Computed values

PtGe64 in R-3m, dilute Al solute / r2SCAN / Al solution energy E_sol -0.30 eV / heat of solution of aluminum at its solubility limit 0.90 eV / ΔV per Al atom 1.4 Å^3